Calculated properties

| Crystal | Space group | Functional | Result |
|---|---|---|---|
| Cd2GeSiP4 | No. 82 | DFT-LDA | unit cell volume 335.6 Å³; number of atoms in the cell 16 |
| Gd2S3-type Y2O3 | - | r²SCAN | unit cell volume (20 atoms) 256.0 Å³ |
| YRhO3 | Cmcm | r²SCAN | unit cell volume (20 atoms) 223.0 Å³; volume per atom 11.15 Å³ |
| Sn2Pb2Se3Te | No. 123 | r²SCAN | unit cell volume 239.2 Å³; number of atoms in the cell 8 |
| PdAsS | No. 31 | r²SCAN | unit cell volume 110.8 Å³; number of formula units Z 2 |
| SrLa5Ni2N6 | No. 129 | r²SCAN | unit cell volume (28 atoms) 496.2 Å³ |
| SrLuO4 | No. 8 | r²SCAN | unit cell volume (Z = 2) 169.8 Å³ |
| sinoite (Si2N2O) | - | PBE+D3(BJ) | unit cell volume (Z = 4) 234.7 Å³ |
| InScN2 | No. 156 | GGA-PBEsol | unit cell volume (4 atoms) 59.12 Å³ |
| Pt2PbGe2 | No. 194 | PET-MAD-S 1.6 (machine-learned potential) | unit cell volume (10 atoms) 197.9 Å³; volume per atom 19.79 Å³ |
| Sc4TeS3Se | No. 2 | MACE-MPA-0 (machine-learned potential) | unit cell volume 388.3 Å³; number of atoms in the cell 18 |
| Pb2NiVO6 | C2/m | PBE+U | unit cell volume 243.6 Å³; number of atoms in the cell 20 |
| WMoN2 | Amm2 | r²SCAN | unit cell volume 326.9 Å³; number of formula units Z 8 |
| CsTlSiCl5Br | Imm2 | r²SCANh | unit cell volume (Z = 2) 513.7 Å³; volume per atom 28.54 Å³ |
| Y4Se3S | No. 65 | r²SCAN+rVV10 | unit cell volume 369.1 Å³; number of formula units Z 2 |
| anti-NiAs-type NbN | - | GGA-PBE | unit cell volume 42.85 Å³; number of atoms in the cell 4 |